YGa3Al2N6 in C222; DFT (r2SCAN); unit cell volume (Z = 2): 289.5 Å³; volume per atom: 12.06 Å³
F2GaHO in Pna21; DFT (PBE); unit cell volume (20 atoms): 214.0 Å³